{"formula": "Hg4B6O11", "sg": "Cm", "xc": "r2SCAN+rVV10", "unit-cell volume [Å³]": 514.9, "number of formula units Z": 2}
{"formula": "PtPd3S4", "sg": "Fmmm, orthorhombic", "xc": "MACE-MPA-0 (machine-learned potential)", "unit cell volume [Å³]": 616.9, "number of atoms in the cell": 32, "volume per atom [Å³]": 19.28}